| Formula | Symmetry | Theory | Total magnetic moment per formula unit [μB] |
|---|---|---|---|
| Ge2SbTe2 | R3m, no. 160 | r²SCAN+rVV10 | 0.00 |